Computed values

We ran r2SCAN+U on Ba2ScPuO6 [Fm-3m] and found that its average volume per atom is 15.2 Å^3/atom.

We ran r2SCAN+U+rVV10 on K₃Mn₂Br₃Cl₄ [No. 71] and found that its avg. Bader charge (K) is 0.88 e, its avg. Bader charge (Mn) is 1.41 e, its avg. Bader charge (Br) is -0.75 e and its avg. Bader charge (Cl) is -0.80 e.

We ran DFT-r2SCAN on AgBiMo₂O₈ [No. 119] (remark: signs depend on the cell's orientation) and found that its frequency-doubling coefficient d31 is -8.00 pm/V.

When Rh2InGa [P4/mmm] is calculated with DFT-r2SCAN, the Vzz(Ga) is -0.38 ×10²¹ V/m², the asymmetry parameter of the electric field gradient at Ga is 0.00, the modulus of the gallium nuclear quadrupole coupling e²Qq/h is 1.57 MHz and the highest zero-field quadrupole resonance frequency of the Ga nuclei is 0.787 MHz.

When NaVF₃ [No. 74] is calculated with DFT-HSE06, the maximum local spin moment is 2.716 μ_B.

We ran DFT-r2SCAN on Pd₈Si₂S [No. 12] and found that its DOS at EF is 0.35 per eV per atom.

We ran DFT-r2SCAN on Sr₃P₂ [No. 12] and found that its average volume per atom is 32.7 Å^3/atom.

When Ca2RhIn3 [P63/mmc] is calculated with DFT-r2SCAN, the lattice parameter along the a axis is 5.938 Å, the length of lattice vector c is 9.155 Å, the ρ_calc is 6.266 g/cm3, the ⟨dNN⟩ is 2.988 Å and the minimum atomic pair distance r_min is 2.840 Å.

When BaAl₂Ti₂O₈ [No. 147] (T = 300 K) is calculated with DFT-r2SCAN, the median heat-carrier MFP is 8.2 nm, the median group velocity vg of the heat carriers is 2.5 km s⁻¹ and the median relaxation time of heat-carrying phonons is 4.0 ps.

When interstitial copper in Y₂(CN₂)₃ [No. 12] is calculated with r2SCAN with HSE06 band edges, the ZPL energy for hole capture by the 0 charge state is 2.65 eV, the Franck-Condon shift dFC for capture of a hole by a center of charge 0 is 0.50 eV, the ⟨ħω⟩ (h⁺ capture, initial q = 0) is 67 meV and the luminescence peak if a centre of charge 0 captures a hole radiatively is 2.15 eV.

We ran r2SCAN+U on ZnMn3O4 [I-42m] and found that its calculated band gap Eg is 0.87 eV.

When SrLa₃Ni₈ [No. 160] is calculated with DFT-r2SCAN, the intensity reflection coefficient at 450 nm is 56 %, the intensity reflection coefficient at 550 nm is 52 %, the intensity reflection coefficient at 633 nm is 54 % and the intensity reflection coefficient at 650 nm is 54 %.

When a film of Ni (100) on rhombohedral Al₂O₃ (011̄2), lattice match 2 is calculated with r2SCAN+rVV10, the shortest interfacial contact distance is 1.96 Å and the interface dipole potential step ΔV is 0.887 eV.

When Sc₄MgPd₂Zn [No. 166] is calculated with DFT-r2SCAN, the unscreened Drude plasma energy is 3.54 eV, the minimum Drude plasma frequency over polarization directions is 3.45 eV, the lowest volume plasmon energy Ep is 12.50 eV, the plasmonic figure of merit −ε′/ε″ at 633 nm is 0.20, the solar-weighted absorptance of an optically thick sample is 44 % and the visible light transmittance of a 10 nm film is 48 %.

We ran DFT-HSE06 on TlCuOsBr6 [P312] and found that its calculated lowest direct bandgap is 0.65 eV.

We ran DFT-r2SCAN on the MnFe₂Sn₃(110) surface [No. 65] and found that its specific surface energy is 1.00 J/m^2.

We ran DFT-r2SCAN on EuPtAs [I41md] and found that its elastic modulus c11 is 130 GPa, its elastic modulus c12 is 63.0 GPa, its elastic modulus c13 is 79.5 GPa, its elastic modulus c33 is 189 GPa, its elastic modulus c44 is 34.9 GPa and its elastic modulus c66 is 36.9 GPa.

When La₀.₈₁Si₀.₁₉O₁.₅₉₅ glass is calculated with r2SCAN+rVV10 (remark: a learned potential made the glass), the Cahill-Pohl lower limit to the thermal conductivity at room temperature is 0.73 W/(m·K), the high-temperature limit of the Cahill-Pohl minimum thermal conductivity is 0.79 W/(m·K), the longitudinal sound speed cL is 4.53 km s⁻¹ and the transverse acoustic velocity is 2.24 km s⁻¹.

We ran r2SCAN+rVV10 on Hf₂Ni₃ [No. 139] and found that its ρ_calc is 12.20 g/cm3, its decomposition energy ΔEd (compound minus competing phases) is 78 meV per atom, its cohesive energy (E_coh) is 6.05 eV/atom and its DOS at EF is 0.48 per eV per atom.

When La₂Pt₃AuAs₄ [No. 115] is calculated with DFT-r2SCAN, the average interband ε₂ between 800 and 2500 nm is 31.

We ran r2SCAN+rVV10 on InAlTe₃ [No. 9] (T = 300 K) and found that its frequency below which phonons contribute 50% of κL is 26 1/cm and its frequency below which phonons contribute 90% of κL is 53 1/cm.

When a selenium-on-phosphorus substitution in Na3As-type Li₃P (at the chemical potential limit most favorable to the defect) is calculated with r2SCAN with HSE06 band edges, the ΔEf(q = +1) with the Fermi energy at the VBM is -1.08 eV and the ΔEf(q = 0) with the Fermi energy at the VBM is 0.18 eV.

When Pd₂PtB [No. 59] is calculated with DFT-r2SCAN, the Vzz(Pd) is 0.96 ×10²¹ V/m², the asymmetry parameter of the electric field gradient at Pd is 0.97, the modulus of the palladium nuclear quadrupole coupling e²Qq/h is 15.3 MHz, the highest zero-field quadrupole resonance frequency of the Pd nuclei is 4.06 MHz, the Vzz(B) is 0.54 ×10²¹ V/m² and the asymmetry parameter of the electric field gradient at B is 0.41.

We ran PET-OMat-S (machine-learned potential) on Sc₂ZrIn [No. 47] and found that its average volume per atom is 23.2 Å^3/atom.